Within MEAM (force field), FeCoNi3 (R3m) is found to have a cell volume V (hexagonal axes) of 167.6 Å³ and a number of atoms in the cell of 15.
Within LDA, Hf₂TiZrS₈ (P2/m, no. 10) is found to have a cell volume V of 238.6 Å³, a number of formula units Z of 1 and a volume per atom of 19.88 Å³.
LaLuCu₂ (Fm3̄m, no. 225) was studied in r2SCAN, where its cell volume V equals 348.3 Å³, its number of formula units Z equals 4 and its volume per atom equals 21.77 Å³.
CaPb (P4/mmm, no. 123) was studied in PBE, where its cell volume V equals 60.67 Å³ and its number of formula units Z equals 1.
La₂NiSi₆ (Amm2, no. 38) was studied in PBE, where its cell volume V (18 atoms) equals 356.0 Å³ and its volume per atom equals 19.78 Å³.
Mg₄ZnO₅ (I4/m, no. 87) was studied in r2SCAN+rVV10, where its cell volume V equals 186.2 Å³ and its number of formula units Z equals 2.
D03 Cu₃Sn was studied in r2SCAN, where its cell volume V (16 atoms) equals 225.5 Å³ and its volume per atom equals 14.10 Å³.
Within MACE-MPA-0 (machine-learned potential), Fe₂Ni₄MgHgN₂ (I4/mmm, no. 139) is found to have a cell volume V of 232.0 Å³ and a number of atoms in the cell of 20.
Within LDA, cesium tetrahydroaluminate (F4̄3m, no. 216) is found to have a cell volume V of 435.8 Å³, a number of formula units Z of 4 and a volume per atom of 18.16 Å³.
CaAuZn₃ (I4mm, no. 107) was studied in SOGGA11, where its cell volume V (10 atoms) equals 209.3 Å³.
Within r2SCAN, Rb2CdH4 (Pnma) is found to have a cell volume V (28 atoms) of 572.6 Å³ and a volume per atom of 20.45 Å³.
Within r2SCAN, zinc monoxide (F4̄3m, no. 216) is found to have a cell volume V (Z = 4) of 94.32 Å³ and a volume per atom of 11.79 Å³.
CuOsCa₂O₆ (Fm3̄m, no. 225) was studied in PBE, where its cell volume V equals 486.9 Å³, its number of atoms in the cell equals 40 and its volume per atom equals 12.17 Å³.
Sr₈As₅Cl (I4̄, no. 82) was studied in r2SCAN+rVV10, where its cell volume V equals 834.1 Å³ and its number of atoms in the cell equals 28.
Within PBE, TaNb (R-3m) is found to have a cell volume V (hexagonal axes) of 112.4 Å³ and a number of atoms in the cell of 6.
YZrSb (I4/mmm, no. 139) was studied in r2SCAN, where its cell volume V (Z = 4) equals 304.5 Å³.